Computed values

With r2SCAN+rVV10, we obtain for TlYGeS4 in P21/m a me* (16° from [10−1]) of 0.40 mₑ, an electron effective mass along b of 0.77 mₑ and an effective mass of electrons in the [101] direction of 3.1 mₑ.
Calculations on Rb3Mg2USe6 in C2/m with r2SCAN+rVV10 yield an electron effective mass along b of 5.0 mₑ, an electron effective mass along the a axis of 7.8 mₑ and an effective electron mass along c* of 21 mₑ.
Calculations on Sr2PoO4 in Pbam with r2SCAN yield an electron effective mass along c of 0.27 mₑ, an electron effective mass along the a axis of 1.6 mₑ and an electron effective mass along b of 10 mₑ.
With r2SCAN, we obtain for Li3LaCe2S6 in C2/m an effective electron mass along c* of 0.67 mₑ, an electron effective mass along the a axis of 0.96 mₑ and an electron effective mass along b of 0.96 mₑ.